Computed values

cubic Ba2SrMoO6 in Fm-3m, no. 225; PET-MAD-S 1.6+D3(BJ) (machine-learned potential); lowest Γ-point phonon frequency excluding acoustic modes (imaginary reported as negative) 57.74 cm-1
hexagonal YAuO2 in P63/mmc, no. 194; r²SCAN; density ρ 8.00 g/cm³; E_coh 5.75 eV per atom
tetragonal Hf2Pt2Cu2InAl in P-4m2, no. 115; r²SCAN; bulk modulus K 168 GPa
cubic Y3Ni6Ge2 in Im-3m, no. 229; r²SCAN; free-carrier plasma energy without interband screening 1.49 eV; lowest plasmon energy ħω_pl 15.03 eV; Q_LSP (−ε′/ε″) at 633 nm 0.37; solar absorptivity of the opaque material 40 %; visible light transmittance of a 10 nm film 25 %; interband ε_2 averaged over 800–2500 nm 41
monoclinic TiP4 in C2/c, no. 15; r²SCAN; magnetic moment 0.0 μ_B/atom
orthorhombic LaSb3O9 in Cmcm, no. 63, hole-type charge carriers; r²SCAN + SOC; Seebeck coefficient (1e+18 cm⁻³ doping, 600 K) 703 μV/K; Seebeck coefficient (1e+19 cm⁻³ doping, 600 K) 505 μV/K; Seebeck coefficient (1e+20 cm⁻³ doping, 600 K) 307 μV/K; Seebeck coefficient (1e+21 cm⁻³ doping, 600 K) 116 μV/K
CuAuS in Cmcm; r²SCAN shifted to the HSE06 gap; a-axis refractive index at 589 nm 2.98; b-axis refractive index at 589 nm 3.91; refractive index n in the crystallographic c direction at λ = 589 nm 3.58
orthorhombic CsK2MoS4 in Fmm2, no. 42; r²SCAN+rVV10; magnetic moment 0.0 μ_B/atom
tetragonal Rb3Nb(O2)4 in I-42m, no. 121, free carriers (electrons); r²SCAN + SOC; Seebeck coefficient (1e+18 cm⁻³ doping, 900 K) -736 μV/K; Seebeck coefficient (1e+19 cm⁻³ doping, 900 K) -538 μV/K; Seebeck coefficient (1e+20 cm⁻³ doping, 900 K) -339 μV/K; Seebeck coefficient (1e+21 cm⁻³ doping, 900 K) -140 μV/K
Rb2Np2S5 in Cmce; r²SCAN+rVV10; magnetic moment 0.7 μ_B/atom
orthorhombic K3P11 in Pbcn, no. 60, for T = 300 K; r²SCAN+rVV10; a-axis lattice thermal conductivity of a single 100 nm grain 0.43 W/m-K; lattice thermal conductivity along the b axis within a single 100 nm grain 0.42 W/m-K; c-axis lattice thermal conductivity of a single 100 nm grain 0.40 W/m-K
trigonal SiC in P3m1, no. 156, hole-type charge carriers; r²SCAN + SOC; peak τ-scaled power factor σS²/τ at 300 K 14 ×10¹⁰ W/(m K² s); peak τ-scaled power factor σS²/τ at 600 K 37 ×10¹⁰ W/(m K² s); peak τ-scaled power factor σS²/τ at 900 K 66 ×10¹⁰ W/(m K² s)
monoclinic Ba2CaCuGa2F14 in C2/c, no. 15; r²SCAN+U; energy above hull (E_hull) 0.0 meV/atom; density ρ 4.85 g/cm³
rutile TaO2 in P42/mnm, no. 136, neutral Ta vacancy (V(Ta)), Ta-rich chemical potentials; r²SCAN (remark: Another defect let the crystal relax to a form that is 11 meV per atom lower, so the crystal is unstable at 0 K, and these numbers are for the undistorted form); unrelaxed formation energy E_f 4.41 eV; change in net magnetic moment 0.0 μB
monoclinic CoCrCl6 in C2, no. 5; r²SCAN+U+rVV10; average Bader volume per Co atom 8.6 Å^3; average Bader volume per Cr atom 9.0 Å^3; average Bader volume per Cl atom 25.5 Å^3
SrScO(BO3) in Pnma, at 300 K; r²SCAN; phonon frequency at 50% of cumulative κ_lat (grain size 100 nm) 90 cm-1; phonon frequency at 90% of cumulative κ_lat (grain size 100 nm) 223 cm-1